K(110) in contact with W2C(111) (ζ-Fe2N structure) was studied in r²SCAN+rVV10, where its work of separation equals 1.25 J/m², its work of adhesion (at most twice the metal's surface energy) equals 0.26 J/m², its contact angle equals 0 degrees and its spacing equals 1.92 Å.

Cu10La12O31 (C2, no. 5) was studied in r²SCAN, where its states at the Fermi level per eV per atom of its element (La 5d) equals 0.011, its states at the Fermi level per eV per atom of its element (La 4f) equals 0.007, its states at the Fermi level per eV per atom of its element (Cu 3d) equals 0.22 and its states at the Fermi level per eV per atom of its element (O 2p) equals 0.11.

YSbF8 (P2_1/m, no. 11) was studied in r²SCAN, where its bulk over shear modulus equals 1.96, its longitudinal sound speed equals 4.17 km/s, its transverse sound speed equals 2.29 km/s, its mean sound speed equals 2.56 km/s, its Debye temperature equals 320 K and its minimum lattice thermal conductivity equals 0.86 W/(m K).

MgCu4O3 (C2/c, no. 15) was studied in r²SCAN, where its volume equals 12 Å³ per atom.

Within r²SCAN, PdSr2K3O6 (C2/m, no. 12) is found to have a volume of 16 Å³ per atom.

PrMo2Si2C (P4/mmm) was studied in r²SCAN, where its field gradient Vzz (Mo) equals 17.5 ×10²¹ V/m², its field gradient's asymmetry (Mo) equals 0.50, its quadrupole coupling size (Mo) equals 9.32 MHz, its highest NQR line (Mo) equals 2.68 MHz, its field gradient Vzz (Si) equals 1.36 ×10²¹ V/m² and its field gradient's asymmetry (Si) equals 0.00.

Within r²SCAN, GaIn3La4 (P4/mmm, no. 123) is found to have an interband ε2 (3 eV) of 9.5 and an interband ε2 (5 eV) of 5.7.

A (10-10)-oriented surface of Ge28Sb3 (R3m, no. 160) was studied in r²SCAN+rVV10, where its surface energy equals 1.1 J/m².

Within r²SCAN, V4Mo3Mn (P4/mmm) is found to have a net magnetic moment of 0.0 μB per atom.

Mg2La6N (Fm-3m, no. 225) was studied in r²SCAN, where its colour CIELAB (L*) equals 83, its colour CIELAB (a*) equals -4, its colour CIELAB (b*) equals 12 and its colour CIELAB (C*) equals 13.

Within r²SCAN, N0.5W0.36Si0.14 glass (remark: a learned potential made the glass; this method failed its lab check) is found to have a total thermal conductivity (600 K) of 2.63 W/(m K).

NbCu2O4F (P4/nmm, no. 129) was studied in r²SCAN, where its formation energy equals -1.8 eV per atom.

C7H5NO4 (P-1, no. 2) was studied in r²SCAN+rVV10, where its field gradient Vzz (N) equals -2.31 ×10²¹ V/m², its field gradient's asymmetry (N) equals 0.14, its quadrupole coupling size (N) equals 1.14 MHz and its highest NQR line (N) equals 0.897 MHz.

Within r²SCAN, GaAlB2O6 (R-3, no. 148) (600 K) is found to have a lattice thermal conductivity of 9.8 W/(m K), an isotopically pure lattice thermal conductivity of 10 W/(m K), a lattice thermal conductivity in 100 nm grains of 7.6 W/(m K), a lattice thermal diffusivity of 2.4 mm²/s, an isochoric heat capacity of 4.17 MJ/(m³ K) and a heat capacity weighted anharmonic linewidth percent of frequency of 1.9.

Within r²SCAN, Zn2Cu2Ni3 (C2/m, no. 12) is found to have a plasma frequency of 5.39 eV, a rms Fermi velocity of 4.57 ×10⁵ m/s, a resistivity times mean free path of 8.15 ×10⁻¹⁶ Ω m², a lowest plasma frequency of 5.27 eV, a highest plasma frequency of 5.50 eV and a resistivity times mean free path along best axis of 7.05 ×10⁻¹⁶ Ω m².

Within r²SCAN, Au6MnMg (C2/m, no. 12) is found to have an elastic constant (C44) of 38.8 GPa, an elastic constant (C55) of 28.8 GPa, an elastic constant (C66) of 44.2 GPa, an elastic constant (C15) of -10.2 GPa, an elastic constant (C25) of 3.1 GPa and an elastic constant (C35) of 11.5 GPa.

PbBa2O3 (P-1, no. 2) (300 K) was studied in r²SCAN, where its cubic forces at classical thermal displacements percent of harmonic equals 20, its four phonon percent of heat carrying phonons scattering equals 6 and its tunnelling percent of conductivity equals 13.

InTa3 (Pm-3n, no. 223) was studied in HSE, where its formation energy equals 0.1 eV per atom.

Within HSE06 + SOC, hole transport in BeZn2O3 (Imm2, no. 44) is found to have a Seebeck coefficient at 600 K (doping 1e+18 per cm³) of 687 μV/K, a Seebeck coefficient at 600 K (doping 1e+19 per cm³) of 489 μV/K, a Seebeck coefficient at 600 K (doping 1e+20 per cm³) of 295 μV/K and a Seebeck coefficient at 600 K (doping 1e+21 per cm³) of 130 μV/K.

WNa3N3 (Cc, no. 9) was studied in r²SCAN, where its electrons per atom (filled shells, W 5d) equals 3.6, its band centre from the valence band top (filled shells, W 5d) equals -3.43 eV, its electrons per atom (filled shells, N 2p) equals 4.3 and its band centre from the valence band top (filled shells, N 2p) equals -1.99 eV.

Within r²SCAN+DMFT at 600 K, paramagnetic, TiMnN (P4/mmm, no. 123) (double counting: following, bands: r2scan, kelvin: 600) is found to have a paramagnet's gap by DMFT of 0.0 eV, a paramagnet's largest lasting local moment along one axis by DMFT of 2.90 μB and a largest instantaneous local moment along one axis by DMFT of 3.28 μB.

In2AgCuS4 (I-4, no. 82) was studied in r²SCAN (remark: doubtful: it includes the strain energy of another functional's geometry), where its energy of mixing from CuInS2 and AgInS2 in the I-42d structure equals 5.487 meV/atom.

Within r²SCAN+rVV10, CsCuCdCl6 (P312) is found to have a calculated least direct gap of 0.94 eV.

Within r²SCAN, alpha-calcium pentafluoroaluminate is found to have a highest polar longitudinal frequency of 800 cm-1.

Bi3Au3Ba (Pmmn, no. 59) was studied in GGA-PBEsol, where its net magnetic moment equals 0.0 μB per atom.

Within r²SCAN+rVV10 shifted to the HSE06 gap, C13H16I2N4O (P-1) is found to have a refractive index at 589 nm (at 17° from c) of 1.76, a refractive index at 589 nm (at 23° from b) of 2.02 and a refractive index at 589 nm (at 33° from a) of 2.13.

Within r²SCAN+rVV10 with HSE06 band edges, P-4m2 AlInAs2(100) [zincblende (110)] on P63/m Ba4Ta2O9(10-10) is found to have a valence offset (film less substrate) of 1.83 eV and a conduction offset (film less substrate) of -2.37 eV.

U3LiK3S8 (R-3m, no. 166) was studied in r²SCAN+rVV10, where its mean electron effective mass equals 4.70 electron masses.

Al9IrBa (P6_3/mmc, no. 194) was studied in r²SCAN, where its elastic constant (C11) equals 102 GPa, its elastic constant (C12) equals 53.9 GPa, its elastic constant (C13) equals 61.8 GPa, its elastic constant (C33) equals 186 GPa and its elastic constant (C44) equals 59.7 GPa.

Within r²SCAN+rVV10 with HSE06 band edges, fluorine replacing selenium in NbCu2KSe4 (Ama2, no. 40) (site 4b, x/a = 0.25, y/b = 0.29, z/c = 0.49) is found to have a zero phonon line (hole capture at charge 0) of 1.31 eV, a relaxation energy (hole capture at charge 0) of 0.44 eV, a mean phonon energy (hole capture at charge 0) of 22 meV, a lower bound on the Huang Rhys factor (hole capture at charge 0) of 20.1, a classical barrier to nonradiative capture (hole capture at charge 0) of 0.43 eV and an emission peak if radiative (hole capture at charge 0) of 0.87 eV.

Within r²SCAN, In2ZnAg4 (C2/m, no. 12) is found to have a resistivity times mean free path along worst axis of 18.1 ×10⁻¹⁶ Ω m².

Within r²SCAN, GaIrSr3 (Pmmn, no. 59) is found to have a plasma frequency of 2.95 eV, a rms Fermi velocity of 4.25 ×10⁵ m/s, a resistivity times mean free path of 26.3 ×10⁻¹⁶ Ω m², a lowest plasma frequency of 1.60 eV, a highest plasma frequency of 3.55 eV and a resistivity times mean free path along best axis of 19.3 ×10⁻¹⁶ Ω m².